Calculated properties

[r2SCAN+rVV10] C8H18N2S in No. 2: bulk modulus K = 9 GPa
[PET-OMat, Reuss's bound at 300 K, on a structure that the potential relaxed and DFT didn't] rock salt potassium bromide in No. 225: bulk modulus K = 12 GPa; vs lab value: bulk modulus = 15.2 GPa
[SevenNet-0 (machine-learned potential)] AgPd3Ta2 in No. 6: bulk modulus K = 177 GPa
[DFT (r2SCAN)] Al2ScY2 in No. 127: bulk modulus K = 66 GPa
[DFT (r2SCAN)] Ba2AgAu2 in C2/m: bulk modulus K = 34 GPa
[DFT (r2SCAN)] FeGaGe in Fddd: bulk modulus K = 84 GPa
[DFT (PBEsol)] MgNOY in No. 123: bulk modulus K = 158 GPa
[DFT (r2SCAN)] Zr2As2TeSe in Imm2: bulk modulus K = 93 GPa